Computed values

At the r²SCAN+rVV10 level, CoNi2P2S2Zn2 (space group #166) shows a unit cell volume (hexagonal axes, 27 atoms) of 406.4 Å³. At the TPSSh level, tricalcium dinitride (space group #164) shows a unit cell volume (5 atoms) of 87.19 Å³. At the WC level, half-Heusler PtSnZr shows a unit cell volume (Z = 4) of 254.7 Å³. According to PET-OMat-S (machine-learned potential), Al2YZn2 (space group #139) has a unit cell volume (Z = 2) of 185.5 Å³.